Calculated properties

crystal	space group	system	functional	remark	result	experiment
Hf₀.₉Ti₀.₁S₃	No. 11	random substitutional alloy	HSE06	-	gaps to the conduction edge at other points (Γ) 1.91 eV; gaps to the conduction edge at other points (zone-boundary point k = (0.5, 0, 0)) 2.25 eV; gaps to the conduction edge at other points (zone-boundary point k = (0.5, 0, −0.5)) 2.30 eV	-
beta-tellurium dioxide	No. 61	-4.5% biaxial strain parallel to (001), zero out-of-plane strain	rev-vdW-DF2	-	hole mass (harmonic mean over directions) 0.812 m_e; energy relative to the unstrained cell 27.05 meV/atom; mean in-plane stress, positive in tension -6.752 GPa	-
Ba₃Rh₇Zn₂	No. 166	-	r2SCAN	-	absorption of a small sphere in water (400 to 700 nm) 17 μm²/μm³; absorption of a small sphere in water (700 to 1350 nm) 4.5 μm²/μm³	-
NiCuSb₄	No. 14	-	r2SCAN	-	volume 21.4 Å³ per atom	-
Cd₄ZnTe₅	No. 160	-	HSE06+D3	-	volume 32.3 Å³ per atom	-
olivine lithium cobalt arsenate	-	-	r2SCAN+U	-	field gradient Vzz (Li) 0.093 ×10²¹ V/m²; field gradient's asymmetry (Li) 0.97; quadrupole coupling size (Li) 0.090 MHz; highest NQR line (Li) 0.051 MHz; field gradient Vzz (Co) 10.2 ×10²¹ V/m²; field gradient's asymmetry (Co) 0.38	-
MgCd2Zn2Se5	I-4m2	-	PBEsol	-	volume 25.3 Å³ per atom	-
NiPt₂Te₄	No. 12	-	r2SCAN	-	plasma frequency 3.75 eV; rms Fermi velocity 5.24 ×10⁵ m/s; resistivity times mean free path 20.0 ×10⁻¹⁶ Ω m²; lowest plasma frequency 3.47 eV; highest plasma frequency 4.15 eV; resistivity times mean free path along best axis 16.3 ×10⁻¹⁶ Ω m²	-
Ti₅NbPd₄	No. 123	-	r2SCAN	-	shear modulus 34.1 GPa; Young's modulus 94.9 GPa; Poisson ratio 0.39; density 7.84 g/cm³; hydrostatic bulk modulus 149 GPa; universal anisotropy index 5.5	-
Y5Zr	Cm	-	r2SCAN	metallic, and in good metals electrons carry most of the heat	bulk over shear modulus 1.56; longitudinal sound speed 4.27 km/s; transverse sound speed 2.51 km/s; mean sound speed 2.78 km/s; Debye temperature 262 K; minimum lattice thermal conductivity 0.52 W/(m K)	-
CdAlRhS₄	No. 91	-	r2SCAN	-	band centre from the valence band top (filled shells, S 3p) -2.84 eV	-
hcp thallium (0001)/α-B₆O (0001)	-	-	r2SCAN+rVV10 with HSE06 band edges	this method failed a lab check: a barrier's change between two metals on one substrate	electron barrier 0.57 eV; hole barrier 2.24 eV	-
NbGe2 on Ge(001)	-	-	r2SCAN	-	interface energy 1.09 J/m²	-
silicon carbide (111)B (F4̄3m) grown on tetragonal SrAu₂O₄ (100)	-	-	r2SCAN+rVV10	-	work of separation 5.34 J/m²; shortest distance across 1.44 Å; interface dipole 0.16 eV	-
Sr₂InRuO₆	No. 14	evaluated at temperature T = 300 K	r2SCAN	-	lattice thermal conductivity (a) 3.5 W/(m K); lattice thermal conductivity (b) 3.5 W/(m K); lattice thermal conductivity (c) 3.7 W/(m K)	-
Zn₂ZrO₄	No. 55	-	r2SCAN	without LO-TO splitting	top optical phonon 684 cm⁻¹	-
TiRhPdSn	No. 119	-	r2SCAN	-	field gradient Vzz (Pd) 1.99 ×10²¹ V/m²; field gradient's asymmetry (Pd) 0.00; quadrupole coupling size (Pd) 31.7 MHz; highest NQR line (Pd) 9.52 MHz; field gradient Vzz (Sn) 6.64 ×10²¹ V/m²; field gradient's asymmetry (Sn) 0.00	-
wurtzite indium(III) arsenide	No. 186	-	r2SCAN+rVV10	-	density 5.60 g/cm³; energy above competing phases 7 meV/atom; cohesive energy 3.21 eV/atom	InAs (F-43m): density 5.7 g/cm³, cohesive energy 3.1 eV per atom (298 K)
hexagonal BaAg₅ (0001) grown on cubic magnesium aluminate (111)	-	-	r2SCAN+rVV10	-	shortest distance across 2.46 Å; interface dipole 0.95 eV	-
SnGe6Si	R3m	start: HSE06	GW (G0W0@HSE06)	-	calculated band gap 0.55 eV	-
Zr₂Ni in contact with AlGaN₂ (0001̄)	-	-	r2SCAN with HSE06 band edges	this method failed its lab check	electron barrier 1.68 eV; hole barrier 2.50 eV	-
ZnTiSn(PO₄)₃	No. 161	-	r2SCAN+U shifted to the HSE06 gap	-	calculated onset above band gap 0.77 eV; onset of direct absorption at 10 per μm 5.97 eV; direct absorption at 589 nm 0.00 per μm; efficiency of an ideal solar cell 0.5 μm thick by direct absorption 2.4 %	-
CoPt6Zn5	Immm	-	r2SCAN	-	mean Bader charge (Co) 0.64 e; mean Bader charge (Pt) -0.66 e; mean Bader charge (Zn) 0.67 e	-
BaAuGe₂	No. 63	-	r2SCAN	-	shear modulus 30.0 GPa; Young's modulus 77.4 GPa; Poisson ratio 0.29; density 8.04 g/cm³; hydrostatic bulk modulus 60.8 GPa; universal anisotropy index 0.43	-